Computed values

LAK gives ordered Hf0.5Zr0.5IrSb (space group P-42m) (remark: doubtful: it includes the strain energy of another functional's geometry) an enthalpy of formation of -0.81 eV atom⁻¹.
r2SCAN shifted to the HSE06 gap predicts that double perovskite MoMgBa2O6 has an absorption threshold for vertical transitions at α = 10 μm⁻¹ of 4.10 eV, an optical absorption coefficient for vertical transitions at a wavelength of 589 nm of 0.00 per μm and an ideal solar conversion efficiency of a 0.5 micron thick PV cell without phonon-assisted absorption of 0.5 %.
DFT-r2SCAN gives Zn3PtIr2Y2La (space group Amm2) (remark: metallic, and in good metals electrons carry most of the heat) a B/G of 2.93, a compressional wave velocity of 3.95 km s⁻¹, a transverse speed of sound of 1.91 km s⁻¹, an average sound speed v_avg of 2.15 km s⁻¹, a Debye temperature (Θ_D) of 237 K and a κ_ph,min of 0.59 W/(m·K).
r2SCAN+rVV10 gives InMgKCl6 (space group P-31c) an energy spacing of the two uppermost valence bands of 0.00 eV.
r2SCAN+rVV10 gives NpHAt2 (space group R3m) an enthalpy of formation of -1.02 eV atom⁻¹.
r2SCAN with HSE06 band edges predicts that N substituting for O (NO) in NaPrSe2O8 (space group P-1) (2i site at (0.27, 0.8, 0.98)) (remark: further charges may be stable) has a zero-phonon line (ZPL) for hole capture at q = -1 of 3.71 eV, a Franck-Condon shift d_FC for capture of a hole by a center of charge -1 of 2.02 eV, a peak photon energy emitted if hole capture by the -1 charge state is radiative of 1.69 eV and an emission bandwidth at 300 K for hole capture by a center of charge -1 of 0.85 eV.
r2SCAN+rVV10 gives Ba8Sb5I (space group I-4) an E_hull of 0.0 meV atom⁻¹, a cohesive energy E_c of 3.83 eV atom⁻¹, a density of 5.29 g/cm^3 and a formation energy with SOC of -1.451 eV atom⁻¹.
DFT-r2SCAN gives YCo2Si4 (space group Pnma) a Co–Si nearest-neighbor distance of 2.29 angstrom and an Y–Si nearest-neighbor distance of 2.77 angstrom.
DFT-r2SCAN gives NiErC2 (space group Amm2) a ρ × λ (worst axis) of 63.8 ×10⁻¹⁶ Ω m².
r2SCAN+rVV10 predicts that In3Sb2 (space group P-3m1) has an electric field gradient V_zz at Sb of -5.27 ×10²¹ V/m², a η_Q(Sb) of 0.00, an unsigned quadrupole coupling constant (QCC) of Sb of 69.1 MHz and a highest nuclear quadrupole resonance frequency of antimony of 20.7 MHz.
r2SCAN+U+rVV10 gives Co2B6O12ClF2N (space group P3) (remark: the magnetic order is undecided) a magnetic moment per atom of 0.25 Bohr magnetons per atom.
PET-MAD-S 1.6 (machine-learned potential) predicts that Al3Ga3P4As2 (space group Pmm2) has a minimum optical phonon frequency ω_min at the Γ point (imaginary modes negative) of 68.29 cm⁻¹, an average lattice thermal conductivity at 300 K of 25.59 W/(m·K) and a mean phonon thermal conductivity κ_ph at 300 K, excluding phonon-isotope scattering of 26.00 W/(m·K).